Sr4AlRuO8 (Cmmm), (010) surface, ending in 2 O over 2 Sr by r²SCAN => local magnetic moment of the topmost Ru atoms 1.49 Bohr magnetons
lithium thallium thorium telluride (LiTlThTe3) (#63) by r²SCAN+rVV10 => average QTAIM charge of Li 0.87 e, average QTAIM charge of Tl 0.55 e, average QTAIM charge of Th 2.03 e, average QTAIM charge of Te -1.15 e
yttrium molybdenum oxide (Y2Mo4O15) (#14), (010) facet, O termination above O, O, Mo, O and O, from the bulk band edges by HSE => surface electron affinity χ 4.97 eV
intermetallic BaGa2Al4 (#65) by r²SCAN => interband part of Im ε(ω) at a photon energy of 3 eV 17, interband part of Im ε(ω) at a photon energy of 5 eV 3.2
Li2PbIrO6 (R3) by r²SCAN => DOS effective mass md* of the conduction band 1.8 m₀, electron effective density of states (Nc) at 300 K 5.9e+19 cm⁻³, energy separation to the next conduction band of the same spin 0.50 eV, hole eff. mass 2.9 m₀, mdh* 5.1 m₀, effective density of states in the valence band at 300 K 2.9e+20 cm⁻³
barium nickel phosphide (BaNi2P2) (#139) by r²SCAN => mass per unit volume 5.73 g cm⁻³, decomposition energy (negative if stable) -5 meV per atom, atomization energy per atom 4.51 eV per atom, DOS(EF) 0.66 per eV per atom
C10H8Cl2N2OPb (#5) by r²SCAN+rVV10 => computed lowest direct bandgap including spin-orbit interaction 2.45 eV
CsInGe (P4/nmm) by r²SCAN => size of the In NMR quadrupolar coupling CQ 83.6 MHz, highest-frequency In NQR line 13.9 MHz, EFG Vzz (Ge) -4.10 ×10²¹ V/m², (Vxx − Vyy)/Vzz at the Ge site 0.00, size of the Ge NMR quadrupolar coupling CQ 19.5 MHz, highest-frequency Ge NQR line 3.24 MHz
tetragonal cerium dicarbide by HSEsol => E_f -0.23 eV per atom [experiment: formation enthalpy -97.1 kJ/mol, or -0.335 eV/atom (tetragonal, 298 K)]
scandium iridium oxide (ScIrO4) (#14) by r²SCAN => magnitude of the Ir spin magnetic moment with spin-orbit coupling 0.56 Bohr magnetons
manganese gallium aluminum selenide (MnGaAlSe4) (#82), T = 600 K by r²SCAN+rVV10 => median heat-carrier MFP 40 nm, median vg (heat carriers) 2.2 km s⁻¹, median phonon lifetime (heat-carrying modes) 17 ps
thallium hafnium iodide (Tl2HfI6) (#148) by HSE => computed minimum direct band gap 2.97 eV, computed E_gap with SO coupling 2.68 eV, computed lowest direct bandgap including spin-orbit interaction 2.77 eV
zirconium palladium nitride (Zr2PdN) (#160) by PET-OMAD-S (machine-learned potential) (remark: without LO-TO splitting) => highest Γ-point phonon frequency 522 1/cm
intermetallic Ti2VGa (#187), (10-11) facet by r²SCAN => γ_surf 2.09 J/m^2
intermetallic Zr3Ni8Pt (#160) by r²SCAN => electron occupation of the 4d subshell per zirconium atom 3.2, centre of gravity of the occupied Zr 4d states with respect to the Fermi energy -2.84 eV, electron occupation of the 3d subshell per nickel atom 8.8, centre of gravity of the occupied Ni 3d states with respect to the Fermi energy -2.11 eV, electron occupation of the 5d subshell per platinum atom 9.0, centre of gravity of the occupied Pt 5d states with respect to the Fermi energy -3.48 eV
intermetallic PtNi2Co3 (#123) by r²SCAN => density of states N(E) averaged over approximately EF ± 0.2 eV 0.908 states/eV per atom, spin polarisation of the electronic states near the Fermi level -66.30 %, highest spin moment of any atom 2.060 Bohr magnetons
Ba3MgTaNbO9 (P3m1) by r²SCAN => average energy of the polar longitudinal-optic modes 70 meV
strontium copper oxide (SrCu2O3) (#65), T = 300 K by r²SCAN => median heat-carrier MFP 20 nm, median vg (heat carriers) 3.2 km s⁻¹, median phonon lifetime (heat-carrying modes) 6.2 ps
CaAsO3 (#2) by HSE => computed band gap 5.36 eV
NaLiCuBr3 (P21/m) by r²SCAN => E_above_hull 39 meV per atom, atomization energy per atom 3.03 eV per atom, mass per unit volume 3.88 g cm⁻³
rubidium manganese tin chloride (Rb4Mn3SnCl12) (#229) by r²SCAN+U+rVV10 => electron occupation of the 4p subshell per rubidium atom 6.0, barycentre of the filled part of the Rb 4p band referenced to the valence band edge Ev -10.50 eV, electron occupation of the 3d subshell per manganese atom 5.2, barycentre of the filled part of the Mn 3d band referenced to the valence band edge Ev -3.69 eV, electron occupation of the 5s subshell per tin atom 1.9, barycentre of the filled part of the Sn 5s band referenced to the valence band edge Ev -4.79 eV
intermetallic V4CrFe (#123), (001) plane strained biaxially by +1% by HSE => lowest optical phonon frequency at Γ (imaginary shown as negative) 117.2 1/cm
CuRh0.767Ga0.233O2 (#166), statistically disordered mixed crystal by HSE => computed E_gap with SO coupling 2.56 eV, computed Eg bowing factor 1.45 eV
intermetallic Fe4Ir5Ga (#123) by r²SCAN => EFG Vzz (Ga) -1.90 ×10²¹ V/m², (Vxx − Vyy)/Vzz at the Ga site 0.00, size of the Ga NMR quadrupolar coupling CQ 7.85 MHz, highest-frequency Ga NQR line 3.92 MHz